Computed values

DFT (r2SCAN) run on monoclinic Ag2GeS3 (P2_1/c) finished: centre of gravity of the occupied S 3p states with respect to the top of the valence band = -3.06 eV
DFT (r2SCAN) run on cubic La2ZnAl (Fm-3m) finished: absorption cross section per particle volume (C_abs/V) for a small sphere immersed in water, 400 to 700 nm = 15 μm²/μm³, absorption cross section per particle volume (C_abs/V) for a small sphere immersed in water, 700 to 1350 nm = 4.0 μm²/μm³
DFT (r2SCAN) run on crystalline Zr3NbN4 gate electrode on amorphous hafnium oxide, with 2 interfacial O atoms per nm² (remark: a learned potential made the glass; this method failed its lab check) finished: effective metal work function = 4.081 eV
DFT (r2SCAN) run on rhombohedral LaIr3Si7 (R-3c) finished: number of electrons in occupied 5d states per La atom = 2.3, centre of gravity of the occupied La 5d states with respect to the top of the valence band = -4.32 eV, number of electrons in occupied 4f states per La atom = 0.3, centre of gravity of the occupied La 4f states with respect to the top of the valence band = -2.74 eV, number of electrons in occupied 5d states per Ir atom = 8.0, centre of gravity of the occupied Ir 5d states with respect to the top of the valence band = -4.21 eV
r2SCAN+rVV10 run on monoclinic Rb3Tl2I5 (C2/m) finished: effective hole mass parallel to b = 2.0 mₑ, hole effective mass mh* at 15° to the [10−1] axis = 5.5 mₑ, hole effective mass mh* at 5° to the [101] axis = 14 mₑ
r2SCAN+rVV10 run on hexagonal CsMgAt3 (P6_3/mmc) finished: electric field gradient Vzz at Cs = 2.49 ×10²¹ V/m², asymmetry parameter η of the Cs EFG tensor = 0.00, absolute value of the nuclear quadrupole coupling constant of cesium = 0.207 MHz, highest ν_NQR(Cs) = 0.044 MHz, electric field gradient Vzz at Mg = -0.071 ×10²¹ V/m², asymmetry parameter η of the Mg EFG tensor = 0.00
rMS-RPBEl run on cubic Ag3TaSe4 (P-43m) finished: calculated direct gap Eg,dir = 2.147 eV
r2SCAN+rVV10 run on cubic Sr3GaO (Pm-3m) finished: formation energy per atom = -1.4 eV atom⁻¹
r2SCAN+DMFT at 600 K with J = 1.05 eV and a fixed double counting, paramagnetic run on orthorhombic VMn2C (Pnma), j: 1.05, double counting: fixed, bands: r2scan, kelvin: 600 finished: DMFT-calculated electronic gap of the paramagnet = 0.0 eV, maximum persistent local magnetic moment along one axis in the paramagnetic state (DMFT) = 1.07 μ_B, maximum instantaneous local moment along a single axis (DMFT) = 2.41 μ_B
PBEsol, with the gap widened to HSE06's run on tetragonal Ag4HfTe4 (I-42m) finished: ion-clamped dielectric constant (Eg increased to the HSE06 value) = 7.5, total (electronic + ionic) dielectric constant with the gap shifted to that of HSE06 = 8.6
PBEsol+DMFT run on tetragonal TaRuN (P4/nmm) finished: maximum dynamically screened moment of a d shell in the paramagnetic state = 0.200 μ_B, maximum short-time (τ = 0) d-shell moment = 1.504 μ_B, quasiparticle mass enhancement factor m*/mb = 1.239
r2SCAN+rVV10 run on platinum(110) contact to ML germanium monosulfide (remark: the sheet didn't stay whole) finished: work of separation without relaxation = 3.712 J/m2, height of the monolayer above the substrate surface = 1.472 Å, work function Φ of the contact = 5.429 eV, vacuum level (VL) shift due to the added sheet = -1.120 eV
r2SCAN+rVV10 run on orthorhombic disilicon dinitride oxide (010)/hexagonal molybdenum diselenide (0001) interface finished: interfacial work of separation = 0.28 J/m2, minimum atom–atom distance between film and substrate = 3.12 Å, interface dipole potential step ΔV = 0.22 eV
DFT (r2SCAN) run on tetragonal MnFePt2 (P4/mmm) finished: Pt local moment = 0.24 μ_B
DFT (r2SCAN) run on tetragonal DyNi2Si2 (I4/mmm) finished: rigidity modulus = 78.2 GPa, modulus of elasticity = 200 GPa, Poisson's ratio ν = 0.28, crystallographic density Dx = 7.59 g cm⁻³, bulk modulus B = 148 GPa, Ranganathan–Ostoja-Starzewski anisotropy index = 0.18
DFT (r2SCAN) run on triclinic Cr6CN3 (P1) finished: mean atomic volume = 10 Å^3/atom
DFT (r2SCAN) run on ThPtGa (P-62m) finished: electron-phonon coupling parameter λep = 0.34, relative contribution of the three lowest phonon branches to λ = 36 %, superconducting transition temperature = 0.00 K, Tc^aniso = 0.00 K, renormalized Sommerfeld coefficient γ0(1 + λep) = 3.7 mJ/(K² mol of formula units), sum of the spin-up and spin-down DOS at the Fermi energy = 0.39 per eV per atom
hybrid DFT (HSE06) run on hexagonal Ni2AgSn (P6_3/mmc) finished: mean atomic volume = 15 Å^3/atom
DFT-PBEsol run on rhombohedral MnFe3Si4 (R3), -1.6% biaxial strain in the (0001) plane finished: lattice parameter a = 6.170 Å, lattice parameter c = 7.762 Å, crystallographic density Dx = 6.517 g cm⁻³, mean nearest-neighbour distance = 2.255 Å, smallest first-neighbour distance of iron = 2.242 Å, largest Fe–ligand distance in the first coordination shell = 2.738 Å
DFT (r2SCAN) run on rhombohedral NaAgIn2Se2S2 (R-3m) finished: rigidity modulus = 21 GPa, modulus of elasticity = 56 GPa
the study of adsorption in HSE06 (starting from r2SCAN's structures) run on rhombohedral CuFeO3 (R-3), (0001) face finished: HSE06 adsorption energy of OH = 1.82 eV
r2SCAN+rVV10 run on monoclinic MnSbSe4 (C2/m), at 600 K finished: heat-carrier mean free path (median) = 21 nm, median group velocity vg of the heat carriers = 2.2 km/s, median relaxation time of heat-carrying phonons = 8.1 ps
hybrid DFT (HSE06) run on CaScPt2Al (I-4m2), (100) surface, 8.3 Å film finished: calculated band-gap energy = 0.0 eV
r2SCAN+rVV10 run on CsPaH2Cl8 (P-1) finished: energy spacing of the two uppermost valence bands = 0.00 eV